compound & symmetry & functional & result \\
\hline
Na1 Se2 Y1 & R3̄m, no. 166 & PBEsol & V/N 25 Å³/atom \\
Ba2 F6 Zn1 & I4/mmm, no. 139 & r²SCAN, of the electrons alone, at long wavelengths & index of refraction (n) 1.586; Δn 0.011 \\